First-principles data

compound, space group, functional, cell volume [Å³], number of formula units Z
Al3BN2P2, "P3m1, no. 156", MACE-MPA-0 (machine-learned potential), 106.4, 1